Al4Si2O8(OH)F3 in Pc
functional: r2SCAN
DOS effective mass m<sub>d</sub>* of the conduction band: 0.45 m_e
effective conduction band density of states (300 K): 7.6e+18 cm⁻³
spacing of the two lowest CBs: 1.91 eV
hole effective mass: 4.1 m_e
density-of-states mass m<sub>d</sub>* for holes: 4.5 m_e
effective density of states for holes at T = 300 K: 2.4e+20 cm⁻³

CaPtSi in Pnma, No. 62
functional: r2SCAN
C<sub>44</sub>: 59.6 GPa
C<sub>55</sub>: 37.3 GPa
C<sub>66</sub>: 32.5 GPa

Pb<sub>4</sub>SnSeTe<sub>4</sub> in I4/mmm, No. 139
functional: HSE06
calculated VBM–CBM gap: 0.8 eV

LaYPd5Si2 in P4/mmm
functional: r2SCAN
ω<sub>p</sub>: 3.37 eV
rms Fermi velocity ⟨v_F²⟩^(1/2): 4.80 ×10⁵ m/s
resistivity–mean free path product (ρλ): 22.4 ×10⁻¹⁶ Ω m²
minimum plasma energy ħω_p: 3.19 eV
maximum plasma energy ħω_p: 3.45 eV
product of bulk resistivity and mean free path (ρ<sub>0λ</sub>) along the optimal axis: 20.8 ×10⁻¹⁶ Ω m²

YSc<sub>2</sub>Rh<sub>9</sub> in R-3m, No. 166
functional: r2SCAN
absorption cross section per particle volume (C<sub>abs</sub>/V) for a small sphere immersed in water, 400 to 700 nm: 11 μm²/μm³
absorption cross section per particle volume (C<sub>abs</sub>/V) for a small sphere immersed in water, 700 to 1350 nm: 3.0 μm²/μm³

triclinic Sn<sub>2</sub>P<sub>2</sub>O<sub>7</sub>
functional: r2SCAN
splitting of the top two valence bands: 0.13 eV

Sr<sub>2</sub>CoCmO<sub>6</sub> in P-1, No. 2
functional: r²SCAN+U
theoretical density: 7.10 g cm⁻³
M<sub>tot</sub>: 0.00 μB per formula unit
spin-orbit-corrected formation energy per atom: -2.548 eV per atom

Hf<sub>2</sub>ZrCu<sub>9</sub> in R-3m, No. 166
functional: r2SCAN
principal EFG component V<sub>zz</sub> at the Hf site: -1.80 ×10²¹ V/m²
hafnium electric field gradient (EFG) asymmetry parameter: 0.00
magnitude of e²qQ/h at the Hf site: 146 MHz
maximum hafnium nuclear quadrupole resonance (NQR) frequency: 31.4 MHz
principal EFG component V<sub>zz</sub> at the Zr site: 1.72 ×10²¹ V/m²
zirconium electric field gradient (EFG) asymmetry parameter: 0.00

La<sub>2</sub>MgIr<sub>3</sub>Ge<sub>4</sub> in P-4m2, No. 115
functional: r2SCAN
Fermi-level density of states: 0.55 per eV per atom

delta-GaSe in P6<sub>3</sub>mc, No. 186
functional: r²SCAN+rVV10 shifted to the HSE06 gap
index of refraction at 589 nm for light polarized perpendicular to the c-axis: 2.89
n<sub>c</sub>(589 nm): 2.92
measured: GaSe (phase not stated): refractive index 2.81 (single crystal, at 10600 nm, in the basal plane, 293 K), refractive index 2.541 (at 1150 nm, along c)

Li6S2Se in I4/mmm
functional: PET-OMat-S (machine-learned potential)
lowest zone-center optical phonon frequency (negative if imaginary): 115.3 cm⁻¹

tetragonal Mo<sub>2</sub>N
functional: r²SCAN+rVV10
rigidity modulus μ of the isotropic aggregate: 96.9 GPa
Young's modulus (isotropic average): 264 GPa
ν<sub>iso</sub>: 0.365
stiffness matrix element C11: 581 GPa
stiffness matrix element C12: 165 GPa
stiffness matrix element C13: 253 GPa
measured: Mo2N (fcc, Fm-3m): Young's modulus 401 GPa (film, nanoindentation)

Ti3MoSe6 in R-3
functional: SevenNet-l3i5 (machine-learned potential)
average volume per atom: 20 A^3/atom

brownmillerite Sr<sub>2</sub>ScGaO<sub>5</sub>, n-type carriers
functional: HSE06 with spin–orbit coupling
thermopower S with 1e+18 carriers/cm³ at 600 K: -484 μV K⁻¹
thermopower S with 1e+19 carriers/cm³ at 600 K: -289 μV K⁻¹
thermopower S with 1e+20 carriers/cm³ at 600 K: -118 μV K⁻¹

Y3Zr3TaN8 in R-3m
functional: r2SCAN
mean ε2 over 800–2500 nm (interband only, no Drude term): 2.4

Ni<sub>6</sub>AuZnN<sub>2</sub> in Fm-3m, No. 225
functional: r2SCAN
principal EFG component V<sub>zz</sub> at the Ni site: 5.18 ×10²¹ V/m²
nickel electric field gradient (EFG) asymmetry parameter: 0.52
magnitude of e²qQ/h at the Ni site: 20.3 MHz
maximum nickel nuclear quadrupole resonance (NQR) frequency: 10.6 MHz
principal EFG component V<sub>zz</sub> at the Au site: 0.00 ×10²¹ V/m²
principal EFG component V<sub>zz</sub> at the Zn site: 0.00 ×10²¹ V/m²